DFT results

## Lu2Sn2O7 (Fd-3m)
HSE06 results
magnetization M: 0.00 Bohr magnetons per atom

## PbSb2O6-type NiSb2O6, 3 GPa
PBEsol results
magnetization M: 0.22 Bohr magnetons per atom

## Pt2SnSe3 (P-3m1)
r2SCAN+rVV10 results
magnetization M: 0.00 Bohr magnetons per atom

## S4N2 (P4_2nm)
r2SCAN+rVV10 results
magnetization M: 0.00 Bohr magnetons per atom

## CoRhIn2 (Fm-3m)
r²SCAN results
magnetization M: 0.00 Bohr magnetons per atom

## ZrMnCo4Ga2 (R-3m)
r²SCAN results
magnetization M: 0.66 Bohr magnetons per atom

## Co6CuGa5 (Immm)
r²SCAN results
magnetization M: 0.00 Bohr magnetons per atom

## ordered Zr2.5Ti0.5N2 (Cm)
r²SCAN results
magnetization M: 0.00 Bohr magnetons per atom

## Au2Zn3 (P-3m1)
r2SCAN+rVV10 results
magnetization M: 0.00 Bohr magnetons per atom

## Ba2TiMnSe6 (P-3m1)
r2SCAN+SOC results
remark: not the ground state
magnetization M: 0.30 Bohr magnetons per atom

## ZrCo6Ga5 (Cmmm)
r²SCAN results
magnetization M: 0.00 Bohr magnetons per atom

## Cu2RuO5 (P4mm)
r2SCAN+rVV10 results
magnetization M: 0.00 Bohr magnetons per atom

## Cr(OH)Cl2 (C2/c)
r2SCAN+U results
magnetization M: 0.60 Bohr magnetons per atom

## Cs3GdSc2O6 (P6_3/mcm)
r2SCANh results
remark: the magnetic order is undecided
magnetization M: 0.58 Bohr magnetons per atom

## Li2InAlGe2 (P-4m2)
r²SCAN results
magnetization M: 0.00 Bohr magnetons per atom

## Ti4VZn (C2/m)
r²SCAN results
magnetization M: 0.00 Bohr magnetons per atom

## CuSn2O3 (I4/mmm)
r2SCAN+rVV10 results
magnetization M: 0.00 Bohr magnetons per atom

## Ni3Ir2Zn (P-1)
r²SCAN results
magnetization M: 0.44 Bohr magnetons per atom

## NbCr2Se5S (Cm), ε_[010] = -0.5%, uniaxial
rev-vdW-DF2 results
magnetization M: 0.54 Bohr magnetons per atom

## MnNiSn (F-43m), (110) face, film thickness 6.1 Å
r²SCAN results
magnetization M: 1.49 Bohr magnetons per atom

## Y6In2C (Fm-3m)
r²SCAN results
magnetization M: 0.11 Bohr magnetons per atom

## Ca6RuBi2 (P2_1/c)
r²SCAN results
magnetization M: 0.00 Bohr magnetons per atom

## Ti2PdSn (P4/mmm)
r²SCAN results
magnetization M: 0.56 Bohr magnetons per atom

## Na5NpO4 (C2/m)
r2SCAN+U results
magnetization M: 0.00 Bohr magnetons per atom